Calculated properties

1. Co2 Ga3 V1 (P4/mmm): r²SCAN magnitude of the Co quadrupole coupling constant 32.8 MHz, frequency of the uppermost Co NQR line 7.04 MHz
2. S1 Sb3 Te4 Y8 (R-3m): r2SCAN+rVV10 magnitude of the S quadrupole coupling constant 1.19 MHz, frequency of the uppermost S NQR line 0.595 MHz
3. Al1 Au1 Ba1 In2 (I4mm): r²SCAN magnitude of the In quadrupole coupling constant 165 MHz, frequency of the uppermost In NQR line 27.4 MHz, EFG Vzz (Al) -1.10 ×10²¹ V/m², electric field gradient asymmetry η at the aluminum nucleus 0.00, magnitude of the Al quadrupole coupling constant 3.89 MHz, frequency of the uppermost Al NQR line 1.17 MHz
4. CrMnFe (I4mm): r²SCAN magnitude of the Mn quadrupole coupling constant 11.1 MHz, frequency of the uppermost Mn NQR line 3.34 MHz, EFG Vzz (Fe) -1.89 ×10²¹ V/m², electric field gradient asymmetry η at the iron nucleus 0.00